{"compound": "Li2Mn2OF6", "space_group": "P-1", "method": "HSE", "sizes of the largest moments within atomic spheres (Mn) [μB]": 3.31, "sizes of the largest moments within atomic spheres (F) [μB]": 0.10}
{"compound": "Pd2Ag3", "space_group": "P21/m", "method": "r²SCAN", "nearest neighbours (Pd–Ag) [Å]": 2.69, "nearest neighbours (Pd–Pd) [Å]": 2.70, "nearest neighbours (Ag–Ag) [Å]": 2.75}
{"compound": "TaP (103) contact on Y₂Si₂O₇ (110)", "method": "r²SCAN+rVV10 with HSE06 band edges", "remark": "this method failed a lab check: a barrier's change between two metals on one substrate", "electron barrier [eV]": 2.25, "hole barrier [eV]": 4.37}
{"compound": "diopside (calcium magnesium metasilicate)", "space_group": "#15", "system": "Pr replacing Ca, growth conditions most conducive to defect formation", "method": "r²SCAN with HSE06 band edges", "formation energy with Fermi level in mid gap [eV]": -0.49}
{"compound": "Ag₅MgLa₆", "space_group": "#71", "method": "r²SCAN", "formation energy [eV per atom]": -0.2}
{"compound": "CuHfGe", "space_group": "#194", "method": "r²SCAN+SOC", "formation energy [eV per atom]": -0.5}
{"compound": "CoNi5Ir", "space_group": "I4mm", "method": "GGA-PBEsol", "net magnetic moment [μB per atom]": 0.6}
{"compound": "Hf₅ScN₆", "space_group": "#12", "method": "r²SCAN", "daylight through a 10 nm film [%]": 69, "width of hyperbolic range [eV]": 0.00, "mean interband ε2 from 800 to 2500 nm": 11}